MnIr5 (Cmmm, #65) by DFT (r2SCAN) => E_f -0.16 eV/atom
Li6Nb4Mn5H30 (I-4, #82) by DFT (r2SCAN) => E_f -0.22 eV/atom
Cd2GeO4 (R-3, #148) by DFT (r2SCAN) => E_f -1.50 eV/atom
ScHf2P (Cmcm) by DFT (r2SCAN) => E_f -0.83 eV/atom
K2ZrCl4Br2 (I4/m, #87) by hybrid DFT (HSE06) => E_f -2.00 eV/atom
RbAg3Cd4F12 (Im-3, #204) by DFT (r2SCAN) => E_f -2.12 eV/atom
SrAu (Cmcm, #63) by DFT (r2SCAN) => E_f -0.82 eV/atom
ZnW2N4 (Pmn2_1, #31) by DFT (r2SCAN) => E_f -0.23 eV/atom
ScInN2 (I4_1/amd, #141) by DFT (PBEsol) => E_f -0.93 eV/atom
Cd2Zn3S2Se3 (Imm2, #44) by PET-OMat-S (machine-learned potential) => E_f -0.69 eV/atom
Ni3Ge2 (P-6m2), no spin by DFT (r2SCAN) => E_f -0.22 eV/atom
Mg6Ag10Zn (P-31m, #162) by DFT (r2SCAN) => E_f -0.08 eV/atom
FeIr3 (P4/mmm, #123) by DFT (r2SCAN) => E_f -0.06 eV/atom
MgTcGaAl3 (P6322) by DFT (r2SCAN) => E_f -0.24 eV/atom
AuCrSnTe5 (Pm) by r2SCAN+rVV10 => E_f -0.24 eV/atom
AgMg2WO6 (P2_1/c, #14) by DFT (r2SCAN) => E_f -2.11 eV/atom
MnSe (P6_3mc, #186) by DFT (r2SCAN) => E_f -0.94 eV/atom [experiment: MnSe (Fm-3m): formation enthalpy -172 kJ/mol]
Sc2NiAg (P4/mmm, #123) by hybrid DFT (HSE06) (remark: doubtful: it includes the strain energy of another functional's geometry) => E_f -0.40 eV/atom
Cu2In3Al (R3m, #160) by DFT (r2SCAN) => E_f -0.07 eV/atom
K2InBiI6 (R3, #146) by DFT (PBEsol) => E_f -1.03 eV/atom
Pd2PtAuZn (Cmcm, #63) by DFT (PBEsol) => E_f -0.25 eV/atom
ScIrGa2 (Cmcm, #63) by vdW-DF2 (remark: doubtful: it relaxed to a cell whose proportions differ from the given one's by over 8%) => E_f -0.60 eV/atom
Hf3S5Te (P3m1) by TM (remark: doubtful: it includes the strain energy of another functional's geometry) => E_f -1.53 eV/atom
Na2In2TeSe3 (C2, #5) by SCAN+rVV10 (remark: doubtful: it includes the strain energy of another functional's geometry) => E_f -0.86 eV/atom
BaAu2O2 (I4_1/amd, #141) by DFT (r2SCAN) => E_f -1.27 eV/atom
LaAu2Ge2 (I4/mmm, #139) by vdW-DF3-opt2 => E_f -0.62 eV/atom
YNi2B2C (I4/mmm, #139) by DFT (r2SCAN) => E_f -0.56 eV/atom
CaCdBr2 (R-3m, #166) by DFT (r2SCAN) => E_f -1.61 eV/atom
CoC4O4·4H2O (C2/c, #15) by r2SCAN+U+rVV10 => E_f -0.93 eV/atom
MnBr2 (P-3m1, #164) by DFT (PBEsol) => E_f -0.68 eV/atom [experiment: formation enthalpy -92 kcal/mol (298 K, from Mn(s) and liquid Br2, evaluated from literature data)]
HoTe2O5Cl (P-1) by r2SCAN+rVV10 => E_f -2.02 eV/atom
Sc2Al3 (Fdd2, #43) by DFT (r2SCAN) => E_f -0.45 eV/atom